DFT results

orthorhombic ZnSO₄ (Pna2₁, No. 33) was studied in HSE06 hybrid DFT, where its total magnetic moment per formula unit equals 0.00 μB.